hexagonal SrCo2Si (P6_3/mmc, #194) / r2SCAN with spin–orbit coupling / μ_orb of Co (spins ∥ c): 0.050 μ_B / orbital moment μ_L of Co for spins parallel to the a axis: 0.063 μ_B